Simulation summary

SrHgO2 (R-3m) by PET-OMAD-S (machine-learned potential) => lowest Γ-point phonon frequency excluding acoustic modes (imaginary reported as negative) 92.24 cm^-1, directionally averaged linear coefficient of thermal expansion (CTE) at 300 K 9.877 ppm/K, CTE perpendicular to c at 300 K 13.70 ppm/K, αc at 300 K 2.236 ppm/K, thermodynamic Grüneisen parameter γth at 300 K 0.888, CP(T = 300 K) 86.48 J/(mol K)
AgPt (P-3m1) by DFT (PBEsol) => lowest Γ-point phonon frequency excluding acoustic modes (imaginary reported as negative) 41.68 cm^-1, directionally averaged linear coefficient of thermal expansion (CTE) at 300 K 11.48 ppm/K, CTE perpendicular to c at 300 K 10.77 ppm/K, αc at 300 K 12.88 ppm/K, thermodynamic Grüneisen parameter γth at 300 K 2.534, CP(T = 300 K) 50.62 J/(mol K)
GaAl2N2As (I-4m2) by PET-OMAD-S (machine-learned potential) => lowest Γ-point phonon frequency excluding acoustic modes (imaginary reported as negative) 127.8 cm^-1, directionally averaged linear coefficient of thermal expansion (CTE) at 300 K 5.461 ppm/K, thermodynamic Grüneisen parameter γth at 300 K 0.934, CP(T = 300 K) 116.16 J/(mol K), standard entropy at 298.15 K 116.16 J/(mol K)
hcp scandium (Sc) (P6_3/mmc) by DFT (PBEsol) => lowest Γ-point phonon frequency excluding acoustic modes (imaginary reported as negative) 135.8 cm^-1, directionally averaged linear coefficient of thermal expansion (CTE) at 300 K 8.882 ppm/K, thermodynamic Grüneisen parameter γth at 300 K 0.874, CP(T = 300 K) 25.10 J/(mol K), standard entropy at 298.15 K 34.01 J/(mol K) [lab value: linear thermal expansion coefficient 10.2 10⁻⁶/K (hexagonal), Grüneisen parameter 1.16 (hcp (α), 298 K), heat capacity 25.2 J/(mol K) (273 to 373 K, mean over 0-100 C), standard entropy 35 J/(mol K) (hexagonal)]
Cd3SnS4 (P4/mmm) by DFT (PBEsol) => lowest Γ-point phonon frequency excluding acoustic modes (imaginary reported as negative) 42.80 cm^-1, directionally averaged linear coefficient of thermal expansion (CTE) at 300 K 18.73 ppm/K, CTE perpendicular to c at 300 K 20.63 ppm/K, αc at 300 K 14.94 ppm/K, thermodynamic Grüneisen parameter γth at 300 K 2.224, CP(T = 300 K) 198.96 J/(mol K)
Ga2PAs (P3m1) by PET-OMAD-S (machine-learned potential) => lowest Γ-point phonon frequency excluding acoustic modes (imaginary reported as negative) 59.54 cm^-1, directionally averaged linear coefficient of thermal expansion (CTE) at 300 K 6.595 ppm/K, CTE perpendicular to c at 300 K 4.136 ppm/K, αc at 300 K 11.51 ppm/K, thermodynamic Grüneisen parameter γth at 300 K 0.784, CP(T = 300 K) 91.24 J/(mol K) [lab value: GaP0.5As0.5 (alloy, F-43m): linear thermal expansion coefficient 5.91 10⁻⁶/K (lattice constant measurements)]
NbWC (P4/nmm) by DFT (PBEsol) => lowest Γ-point phonon frequency excluding acoustic modes (imaginary reported as negative) 109.2 cm^-1, directionally averaged linear coefficient of thermal expansion (CTE) at 300 K 4.678 ppm/K, thermodynamic Grüneisen parameter γth at 300 K 1.581, CP(T = 300 K) 61.26 J/(mol K), standard entropy at 298.15 K 69.27 J/(mol K)
wurtzite cadmium selenide (CdSe) (P6_3mc) by DFT (PBEsol) => lowest Γ-point phonon frequency excluding acoustic modes (imaginary reported as negative) 29.87 cm^-1, directionally averaged linear coefficient of thermal expansion (CTE) at 300 K 3.453 ppm/K, CTE perpendicular to c at 300 K 3.943 ppm/K, thermodynamic Grüneisen parameter γth at 300 K 0.382, CP(T = 300 K) 48.18 J/(mol K), standard entropy at 298.15 K 86.54 J/(mol K) [lab value: linear thermal expansion coefficient 3.8 10⁻⁶/K (300 K), linear thermal expansion coefficient 4.4 10⁻⁶/K (wurtzite, in the basal plane, 300 K), heat capacity 49.8 J/(mol K) (300 K), standard entropy 83.3 J/(mol K) (hexagonal, 298 K)]
NaTl-type LiZn by PET-OMAD-S (machine-learned potential) => lowest Γ-point phonon frequency excluding acoustic modes (imaginary reported as negative) 147.9 cm^-1, directionally averaged linear coefficient of thermal expansion (CTE) at 300 K 27.46 ppm/K, thermodynamic Grüneisen parameter γth at 300 K 1.465, CP(T = 300 K) 45.98 J/(mol K), standard entropy at 298.15 K 57.56 J/(mol K)
WC-type TaC (P-6m2) by PET-OMAD-S (machine-learned potential) => lowest Γ-point phonon frequency excluding acoustic modes (imaginary reported as negative) 445.1 cm^-1, directionally averaged linear coefficient of thermal expansion (CTE) at 300 K 6.602 ppm/K, CTE perpendicular to c at 300 K 5.703 ppm/K, αc at 300 K 8.400 ppm/K, thermodynamic Grüneisen parameter γth at 300 K 1.823, CP(T = 300 K) 39.96 J/(mol K) [lab value: TaC (Fm-3m): linear thermal expansion coefficient 6.46 10⁻⁶/K; TaC (cubic, Fm-3m): heat capacity 36.6 J/(mol K); TaC (fcc, Fm-3m): linear thermal expansion coefficient 6.3 10⁻⁶/K]
PdTe2 (P-3m1), at 1 GPa by DFT (PBEsol) => lowest Γ-point phonon frequency excluding acoustic modes (imaginary reported as negative) 82.37 cm^-1, directionally averaged linear coefficient of thermal expansion (CTE) at 300 K 11.34 ppm/K, thermodynamic Grüneisen parameter γth at 300 K 1.466, CP(T = 300 K) 74.58 J/(mol K), standard entropy at 298.15 K 123.51 J/(mol K) [lab value: PdTe2 (Cd(OH)2 (C6) type, P-3m1) at ambient pressure: linear thermal expansion coefficient 12 10⁻⁶/K (along a, 293 to 847 K, high-temperature X-ray diffraction); PdTe2 (P-3m1) at ambient pressure: heat capacity 18.31 cal/(mol K) (298 K), standard entropy 30.25 cal/(mol K) (298 K)]
Cu3Au-type Ag3Au by DFT (PBEsol) => lowest Γ-point phonon frequency excluding acoustic modes (imaginary reported as negative) 104.2 cm^-1, directionally averaged linear coefficient of thermal expansion (CTE) at 300 K 15.69 ppm/K, thermodynamic Grüneisen parameter γth at 300 K 2.560, CP(T = 300 K) 101.48 J/(mol K), standard entropy at 298.15 K 169.76 J/(mol K)